Crystal & Space group & Functional & Result \\
\hline
BeNb₂SiO₈ & I4̄m2, no. 119 & HSE06 & unit cell volume (Z = 2) 233.8 Å³; volume per atom 9.740 Å³ \\
K₂GeAs₂ & Ibam, no. 72 & r2SCAN & unit cell volume (Z = 4) 617.4 Å³; volume per atom 30.87 Å³ \\